Calculated properties

Crystal	Space group	Functional	Result
Mg2ZnIn2GaAs3Se3	Pmm2	r2SCAN	volume of the conventional unit cell 310.6 Å³; number of atoms in the cell 12
Cu3In	Fm-3m	r2SCAN	volume of the conventional unit cell (16 atoms) 221.2 Å³
RhCoP	F-43m	PBEsol	volume of the conventional unit cell (Z = 4) 149.5 Å³; volume per atom 12.46 Å³
ZrTeHBr	R3m	rVV10	volume of the conventional unit cell (hexagonal axes, Z = 3) 259.2 Å³
Co2SiGe	P21	PBEsol	volume of the conventional unit cell 89.80 Å³; number of formula units Z 2
BaMg2AuAg	Fmm2	HSE06	volume of the conventional unit cell (20 atoms) 528.4 Å³
YAgSn	P-62m	PBE	volume of the conventional unit cell 214.9 Å³; number of formula units Z 3; volume per atom 23.88 Å³
Cu3Au-type Ag3Au	-	PBE	volume of the conventional unit cell 71.82 Å³; number of formula units Z 1; volume per atom 17.96 Å³